At the r2SCAN level, Mg4 Rh1 Sn2 [Cmmm] shows an elastic constant (C11) of 84.9 GPa, an elastic constant (C12) of 53.5 GPa, an elastic constant (C13) of 47.3 GPa, an elastic constant (C22) of 112 GPa, an elastic constant (C23) of 44.9 GPa and an elastic constant (C33) of 115 GPa.
At the r2SCAN level, F6 Si1 Sn1 [C2/c] shows an energy above hull of 0.0 meV/atom, a cohesive energy of 4.69 eV/atom, a density of 4.24 g/cm³ and a formation energy with spin-orbit coupling of -3.039 eV/atom.
At the r2SCAN+rVV10 level, P1 Pd1 S1 [Pbcn] shows a highest mode slope of 5.0 cm-1/GPa, a highest mode Gruneisen parameter of 0.54, a least Gruneisen parameter of modes from 50 cm-1 of -0.6 and a bulk modulus of 52 GPa.
According to PET-OMat-S (machine-learned potential), Ba2SrAg [Pnma] has a formation energy of -0.1 eV/atom.